- Li$_{16}$Nb$_{2}$N$_{8}$O (#148): SevenNet-l3i5 (machine-learned potential) unit cell volume (hexagonal axes, 81 atoms) 797.8 Å³
- La$_{3}$LuO$_{6}$ (#8): DFT (PBE) unit-cell volume (Z = 2) 316.1 Å³, volume per atom 15.81 Å³
- jadeite-type NaAlGe2O6 (C2/c): DFT (r2SCAN) volume of the conventional unit cell (Z = 4) 442.4 Å³
- Ta$_{3}$Ir (#223): DFT (PBEsol) volume of the unit cell 133.5 Å³, number of atoms in the cell 8
- La$_{2}$MgTiO$_{6}$ (#14): r²SCAN+rVV10 conventional cell volume (20 atoms) 241.8 Å³
- layered LiTiO$_{2}$ (#166): DFT (r2SCAN) unit cell volume (hexagonal axes, Z = 3) 107.6 Å³
- TaRu$_{3}$ (#221): DFT (r2SCAN) unit-cell volume (4 atoms) 58.43 Å³
- Ti$_{4}$C$_{3}$N (#166): DFT (PBEsol) volume of the unit cell (hexagonal axes, Z = 3) 233.9 Å³
- SrZnOS (#186): r²SCANh volume of the unit cell 153.1 Å³, number of atoms in the cell 8, volume per atom 19.14 Å³
- Al$_{3}$PAs$_{2}$ (#25): GFN1-xTB (tight binding) unit-cell volume 258.1 Å³, number of atoms in the cell 12
- Y$_{2}$ScInN$_{4}$ (#119): DFT (PBE) conventional cell volume 217.4 Å³, number of formula units Z 2, volume per atom 13.59 Å³
- Sc$_{3}$HfCd$_{4}$ (#123): DFT (r2SCAN) cell volume (8 atoms) 172.3 Å³
- Nb$_{4}$Te$_{17}$I$_{4}$ (#15): r²SCAN+rVV10 unit cell volume 3459 Å³, number of formula units Z 4, volume per atom 34.59 Å³
- CuVMoO6 (P-1): r²SCAN+U+rVV10 unit-cell volume (Z = 2) 205.2 Å³
- YLaNi$_{4}$Ga$_{2}$ (#187): DFT (PBEsol) volume of the conventional unit cell 134.2 Å³, number of atoms in the cell 8
- LaZnAs (#156): SevenNet-0 (machine-learned potential) unit cell volume 68.38 Å³, number of formula units Z 1, volume per atom 22.79 Å³
- Cs$_{2}$CuF$_{6}$ (#139): DFT (r2SCAN) volume of the unit cell 355.7 Å³, number of formula units Z 2
- LuPt2Al2 (P4/nmm): SG4 cell volume V 175.5 Å³, number of formula units Z 2
- ScCuOS (#166): MACE-MPA-0 (machine-learned potential) conventional cell volume (hexagonal axes) 331.9 Å³, number of formula units Z 6
- OsOI$_{2}$ (#71): vdW-DF3-opt2 conventional cell volume 195.8 Å³, number of atoms in the cell 8
- FrRb$_{2}$Ag$_{3}$Sb$_{2}$ (#166): hybrid DFT (HSE06) conventional cell volume (hexagonal axes, 24 atoms) 869.4 Å³
- Ca$_{6}$RhGa$_{2}$ (#189): DFT (r2SCAN) unit cell volume (9 atoms) 252.8 Å³
- Ba$_{4}$Mo$_{2}$SO$_{7}$ (#12): r²SCAN+rVV10 unit cell volume 466.0 Å³, number of formula units Z 2
- KSbS$_{2}$ (#15): DFT (PBEsol) cell volume (16 atoms) 458.7 Å³